First-principles data

crystal; space group; functional; ionisation energy of a hydrogen-like donor [meV]; effective donor Bohr radius aD [Å]; total (electronic + ionic) dielectric constant ε0 for screening of a point charge
ordered CuInTe0.5S1.5; C2, #5; r²SCAN; 5.9; 93.4; 13.2